compound & symmetry & method & volume of the unit cell (Z = 2) [Å³] \\
\hline
monoclinic SrLaI5 & P21/m, monoclinic & r²SCAN+rVV10 & 594.7 \\